DFT results

1. monoclinic Na3Se6TaTl2 (C2/m): r2SCAN+rVV10 field gradient Vzz (Tl) 1.71 ×10²¹ V/m², field gradient's asymmetry (Tl) 0.26, field gradient Vzz (Ta) -4.01 ×10²¹ V/m², field gradient's asymmetry (Ta) 0.21, quadrupole coupling size (Ta) 308 MHz, highest NQR line (Ta) 65.6 MHz